RPBE predicts that a (011)-oriented orthorhombic GeNiY surface (Imm2, #44) has an adsorption energy of C by RPBE of 1.94 eV.
r²SCAN gives a (001)-oriented orthorhombic Co$_{2}$NbY$_{2}$ surface (Immm, #71) a work function of 2.32 eV.
PBEsol+DMFT gives monoclinic ordered CoSi$_{0.5}$Ge$_{0.5}$ (P2$_{1}$, #4) a largest lasting moment of a d shell in the paramagnet of 0.100 μB, a largest instantaneous moment of a d shell of 1.337 μB and a mass enhancement of the quasiparticles of 1.319.
r2SCAN+U+rVV10 gives triclinic I$_{6}$MnRbTl$_{2}$ (P1, #1) a mean Bader basin volume (Rb) of 30.4 Å³, a mean Bader basin volume (Tl) of 31.4 Å³, a mean Bader basin volume (Mn) of 15.2 Å³ and a mean Bader basin volume (I) of 50.4 Å³.
r²SCAN predicts that rhombohedral Ca$_{2}$GePd$_{3}$ (R-3m, #166) has a quadrupole coupling size (Ge) of 0.258 MHz and a highest NQR line (Ge) of 0.043 MHz.
r²SCAN predicts that tetragonal CaIn$_{2}$Mg$_{6}$ (P4/mmm, #123) has a mean Bader charge (Ca) of 1.40 e, a mean Bader charge (Mg) of 0.48 e and a mean Bader charge (In) of -2.16 e.
r²SCAN gives 2H-LiNbS$_{2}$ an electron Frohlich coupling of 0.289, an electron polaron binding of 13 meV, an electron polaron mass of 0.63 m_e, a hole Frohlich coupling of 0.294, a hole polaron binding of 13 meV and a hole polaron mass of 0.60 m_e.
r²SCAN gives tetragonal CaPt$_{2}$Zr (P4/mmm, #123) an electrons per atom (filled shells, Zr 4d) of 3.0, a band centre from the Fermi level (filled shells, Zr 4d) of -3.42 eV, an electrons per atom (filled shells, Pt 5d) of 9.1 and a band centre from the Fermi level (filled shells, Pt 5d) of -3.55 eV.
HSE06 predicts that a (100)-oriented monoclinic Al$_{2}$Ga$_{3}$InN$_{6}$ surface (C2, #5) (14.4 Å thin film) has a calculated band gap of 2.78 eV.
GGA-PBEsol gives orthorhombic Ag$_{2}$Cl$_{6}$Ra (Immm, #71) a formation energy of -1.12 eV per atom.
r²SCAN gives tetragonal Ga$_{4}$IrLa$_{2}$Rh$_{3}$ (P-4m2, #115) an interband ε2 (0.5 eV) of 34, an interband ε2 (0.75 eV) of 29, an interband ε2 (1 eV) of 22, an interband ε2 (1.25 eV) of 24, an interband ε2 (1.5 eV) of 23 and an interband ε2 (2 eV) of 21.
r2SCAN+U predicts that a (001)-oriented monoclinic K$_{2}$NiZr$_{2}$F$_{12}$·6H$_{2}$O surface (P2$_{1}$/c, #14) (terminated by H over 2 F, from the bulk band edges) has a surface ionization energy of 7.71 eV.
r²SCAN predicts that rhombohedral BiLa$_{6}$O$_{12}$ (R-3, #148) has a largest atomic moment of 0.16 μB, a magnetisation of 0.04 T, a size of the spin polarisation at Fermi level of 99 % and a lead of parallel spins over the best other order of 11 meV per magnetic atom.
PET-MAD-S 1.6 (machine-learned potential) predicts that BaCu2GaGe (I-4m2) has a bulk modulus of 48 GPa.
r2SCAN+rVV10 predicts that monoclinic AgInSeTe (Cc, #9) (at a temperature of 300 K) has a lattice thermal conductivity of 0.96 W/(m K), an isotopically pure lattice thermal conductivity of 0.96 W/(m K), a lattice thermal conductivity in 100 nm grains of 0.68 W/(m K), a lattice thermal diffusivity of 0.73 mm²/s, an isochoric heat capacity of 1.32 MJ/(m³ K) and a heat capacity weighted anharmonic linewidth percent of frequency of 6.6.
r2SCAN+rVV10 predicts that tetragonal NH$_{4}$BC$_{4}$N$_{4}$ (I4$_{1}$/a, #88) has a hole mass (in the ab plane) of 7.4 m_e and a hole mass (along c) of 28 m_e.